DFT results

## CaBr2·4H2O (space group P-1, no. 2)
r2SCAN+rVV10 results
stiffness coefficient c45: -2.1 GPa
stiffness coefficient c46: -0.6 GPa
stiffness coefficient c56: 1.2 GPa

## melt-quenched amorphous iron-boron (71 at.% Fe and 29 at.% B)
r²SCAN results
remark: a learned potential made the glass
harmonic cV at 100 K: 0.223 kJ/(kg K)
harmonic cV at 150 K: 0.332 kJ/(kg K)
harmonic cV at 200 K: 0.403 kJ/(kg K)
harmonic cV at 250 K: 0.450 kJ/(kg K)
harmonic cV at 300 K: 0.482 kJ/(kg K)
harmonic cV at 400 K: 0.520 kJ/(kg K)

## YScMn2Si2 (space group P4mm, no. 99)
r²SCAN results
modulus of rigidity: 64.3 GPa
modulus of elasticity: 155 GPa
Poisson's ratio ν: 0.21
crystal density: 4.60 g/cm3
bulk modulus B: 88.8 GPa
universal anisotropic index: 0.12

## Ba5P (space group C2/m)
r²SCAN results
ρλ figure of merit along the worst transport axis: 118 ×10⁻¹⁶ Ω m²

## BaLaPd2P2 (space group P-3m1, no. 164), under 1.5 GPa
r2SCAN+SOC results
electronic DOS in a window of about ±0.2 eV centered on the Fermi energy: 0.246 states/eV per atom

## CsSr2Cl5 (space group Immm)
r2SCAN+rVV10 results
avg. Bader charge (Cs): 0.88 e
avg. Bader charge (Sr): 1.62 e
avg. Bader charge (Cl): -0.82 e

## C13H14N4OS (space group P21)
HSE results
calculated minimum direct energy gap: 3.85 eV
calculated band gap including spin-orbit coupling: 3.81 eV

## Sm3DyN4 (space group Pm-3m, no. 221)
HSE results
remark: 4f levels left out
calculated VBM–CBM gap: 0.7 eV